Simulation summary

Q: What does SevenNet-0 (machine-learned potential) give for NbMoRuCo (F-43m) (-1.2% uniaxial strain along [111])?
A: The E_strained − E_unstrained is 1.076 meV per atom and the uniaxial stress σ (positive in tension) is -1.953 GPa.